Calculated properties

With DFT-r2SCAN, we obtain for Pt₄HgZn₃ (P4/nmm) a volume of the conventional unit cell of 244.2 Å³ and a number of formula units Z of 2.